Calculated properties

layered CoLiO2 (space group No. 166)
functional: r2SCAN+U
me* (DOS): 6.2 m_e
effective density of states at the conduction band edge at 300 K: 3.9e+20 per cm³
energy separation to the next conduction band: 0.50 eV
effective mass of a hole (m*h): 3.5 m_e
mh* (DOS): 12 m_e
valence band effective density of states Nv at 300 K: 1.1e+21 per cm³

AgBr6NpRb (space group No. 163)
functional: r2SCAN+rVV10
me* (DOS): 6.0 m_e
effective density of states at the conduction band edge at 300 K: 3.6e+20 per cm³
energy separation to the next conduction band of the same spin: 0.00 eV
spin splitting between the conduction band edges: 0.64 eV
effective mass of a hole (m*h): 8.4 m_e
mh* (DOS): 5.7 m_e

AcC2CsO6 (space group No. 15)
functional: r2SCAN
me* (DOS): 1.6 m_e
effective density of states at the conduction band edge at 300 K: 4.9e+19 per cm³
energy separation to the next conduction band: 0.20 eV
effective mass of a hole (m*h): 9.2 m_e
mh* (DOS): 14 m_e
valence band effective density of states Nv at 300 K: 1.4e+21 per cm³

Ag6TaVS8 (space group P-4m2)
functional: r2SCAN+rVV10
me* (DOS): 8.9 m_e
effective density of states at the conduction band edge at 300 K: 6.7e+20 per cm³
energy separation to the next conduction band: 0.00 eV
effective mass of a hole (m*h): 0.82 m_e
mh* (DOS): 2.0 m_e
valence band effective density of states Nv at 300 K: 7.2e+19 per cm³

O14P4Sn3Zn (space group No. 14)
functional: r2SCAN
me* (DOS): 4.6 m_e
effective density of states at the conduction band edge at 300 K: 2.5e+20 per cm³
energy separation to the next conduction band: 0.00 eV
effective mass of a hole (m*h): 1.7 m_e
mh* (DOS): 5.1 m_e
valence band effective density of states Nv at 300 K: 2.9e+20 per cm³

C4H4Ag2O4S (space group No. 14)
functional: r2SCAN+rVV10
me* (DOS): 3.0 m_e
effective density of states at the conduction band edge at 300 K: 1.3e+20 per cm³
energy separation to the next conduction band: 0.00 eV
effective mass of a hole (m*h): 3.0 m_e
mh* (DOS): 4.4 m_e
valence band effective density of states Nv at 300 K: 2.3e+20 per cm³

NiO4Se (space group No. 63)
functional: r2SCAN+U
me* (DOS): 0.47 m_e
effective density of states at the conduction band edge at 300 K: 8.1e+18 per cm³
energy separation to the next conduction band of the same spin: 0.81 eV
effective mass of a hole (m*h): 2.2 m_e
mh* (DOS): 2.6 m_e
valence band effective density of states Nv at 300 K: 1.1e+20 per cm³

Ga2NiO6Te (space group No. 15)
functional: r2SCAN+U
me* (DOS): 4.1 m_e
effective density of states at the conduction band edge at 300 K: 2.1e+20 per cm³
energy separation to the next conduction band of the same spin: 0.17 eV
effective mass of a hole (m*h): 3.7 m_e
mh* (DOS): 4.6 m_e
valence band effective density of states Nv at 300 K: 2.5e+20 per cm³

Ba4CaZr5O15 (space group I-42m)
functional: r2SCAN
me* (DOS): 1.9 m_e
effective density of states at the conduction band edge at 300 K: 6.5e+19 per cm³
energy separation to the next conduction band: 0.00 eV
effective mass of a hole (m*h): 4.3 m_e
mh* (DOS): 7.5 m_e
valence band effective density of states Nv at 300 K: 5.1e+20 per cm³

TlHoTe2 (space group R-3m)
functional: r2SCAN+rVV10
me* (DOS): 2.9 m_e
effective density of states at the conduction band edge at 300 K: 1.3e+20 per cm³
energy separation to the next conduction band: 0.47 eV
effective mass of a hole (m*h): 0.22 m_e
mh* (DOS): 0.22 m_e
valence band effective density of states Nv at 300 K: 2.5e+18 per cm³

Cu3O8P2 (space group No. 14)
functional: r2SCAN
me* (DOS): 13 m_e
effective density of states at the conduction band edge at 300 K: 1.2e+21 per cm³
energy separation to the next conduction band of the same spin: 0.05 eV
effective mass of a hole (m*h): 4.5 m_e
mh* (DOS): 5.6 m_e
valence band effective density of states Nv at 300 K: 3.3e+20 per cm³

AsLiNaRb (space group No. 160)
functional: r2SCAN+rVV10
me* (DOS): 0.13 m_e
effective density of states at the conduction band edge at 300 K: 1.2e+18 per cm³
energy separation to the next conduction band: 3.89 eV
effective mass of a hole (m*h): 1.1 m_e
mh* (DOS): 3.1 m_e
valence band effective density of states Nv at 300 K: 1.4e+20 per cm³

AlClS (space group No. 12)
functional: r2SCAN+rVV10
me* (DOS): 1.8 m_e
effective density of states at the conduction band edge at 300 K: 6.2e+19 per cm³
energy separation to the next conduction band: 0.62 eV
effective mass of a hole (m*h): 1.7 m_e
mh* (DOS): 3.1 m_e
valence band effective density of states Nv at 300 K: 1.4e+20 per cm³

RbBi(SCN)4 (space group P21212)
functional: r2SCAN
me* (DOS): 3.1 m_e
effective density of states at the conduction band edge at 300 K: 1.4e+20 per cm³
energy separation to the next conduction band: 0.00 eV
effective mass of a hole (m*h): 4.6 m_e
mh* (DOS): 9.3 m_e
valence band effective density of states Nv at 300 K: 7.1e+20 per cm³

BaCrH6Na (space group No. 216)
functional: r2SCAN
me* (DOS): 1.9 m_e
effective density of states at the conduction band edge at 300 K: 6.7e+19 per cm³
energy separation to the next conduction band of the same spin: 0.44 eV
energy separation to the next valence band of the same spin: 0.00 eV

F6K2NaSb (space group No. 14)
functional: r2SCAN
me* (DOS): 2.6 m_e
effective density of states at the conduction band edge at 300 K: 1e+20 per cm³
energy separation to the next conduction band: 0.00 eV
effective mass of a hole (m*h): 7.9 m_e
mh* (DOS): 19 m_e
valence band effective density of states Nv at 300 K: 2.1e+21 per cm³